DFT results

DFT-PBEsol gives ordered SnSe0.2Te0.8 [R-3m, #166] a unit cell volume (hexagonal axes) of 902.1 Å³, a number of atoms in the cell of 30 and a volume per atom of 30.07 Å³.
DFT-PBEsol gives Au2 In1 Sn1 [Pm, #6] a unit cell volume of 83.79 Å³ and a number of formula units Z of 1.